crystal, symmetry, functional, volume of the unit cell (Z = 1) [Å³]
hexagonal MgV₂B₆, #191, DFT-r2SCAN, 75.06